We ran HSE06, of the electrons alone, at long wavelengths on AcAs in Fm-3m, cubic and found that its Δn is 0.000 and its refractive index (RI) is 3.557.
When Ca2La2MgTi3O12 in P1, triclinic is calculated with HSE06, of the electrons alone, at long wavelengths, the Δn is 0.032 and the refractive index (RI) is 2.149.
We ran r2SCANh, of the electrons alone, at long wavelengths on CsRbLuGaO4 in I-4, tetragonal and found that its Δn is 0.024 and its refractive index (RI) is 1.723.
When CsRbHfWB2O9 in C2 is calculated with r2SCAN, of the electrons alone, at long wavelengths, the Δn is 0.021 and the refractive index (RI) is 1.619.
When orthorhombic gadolinium ferrite is calculated with HSE06, on the structure from r2SCAN+U, of the electrons alone, at long wavelengths, the Δn is 0.041 and the refractive index (RI) is 2.263.
When BaNd2O4 in Pnma, orthorhombic is calculated with r2SCAN, of the electrons alone, at long wavelengths, the Δn is 0.045 and the refractive index (RI) is 2.051.
When calcium gallium sulfide (CaGa2S4) in Cccm, orthorhombic is calculated with r2SCAN, of the electrons alone, at long wavelengths, the Δn is 0.251 and the refractive index (RI) is 2.273.
When SrCl2F4 in Fddd is calculated with PBE0, of the electrons alone, at long wavelengths, the Δn is 0.336 and the refractive index (RI) is 1.566.
We ran HSE06, on the structure from r2SCAN+U, of the electrons alone, at long wavelengths on CrP2O7 in P21, monoclinic and found that its Δn is 0.252 and its refractive index (RI) is 1.904.
We ran r2SCAN, of the electrons alone, at long wavelengths on Mg3CdTe4 in P-4m2, tetragonal and found that its Δn is 0.015 and its refractive index (RI) is 2.340.
We ran HSE06, of the electrons alone, at long wavelengths on Ca2LaGa3ZrSi2O14 in C2, monoclinic and found that its Δn is 0.041 and its refractive index (RI) is 1.791.
We ran HSE06, on the structure from r2SCAN+U, of the electrons alone, at long wavelengths on Mg2MnNb2O8 in C2/c, monoclinic and found that its Δn is 0.074 and its refractive index (RI) is 2.022.